Simulation summary

Task: estimate the DFT-r2SCAN result for Tb₂Ni₆GaAl₉ (space group #191).
Answer: r2SCAN electron-phonon resistivity at 300 K in the lowest-resistivity direction 7.88 μΩ·cm, ratio of the largest to the smallest principal resistivity calculated with r2SCAN 3.65, r2SCAN electron-phonon resistivity at 77 K in the Ziman approximation 2.01 μΩ·cm, temperature coefficient of resistivity (TCR) due to electron-phonon scattering at 300 K, calculated with r2SCAN 0.380 % per K, Drude mean free time of electrons at 300 K from the r2SCAN functional 20.7 fs and r2SCAN plasma frequency 3.94 eV

Task: estimate the DFT-r2SCAN result for Zr₂AlN MAX phase.
Answer: r2SCAN electron-phonon resistivity at 300 K in the lowest-resistivity direction 22.50 μΩ·cm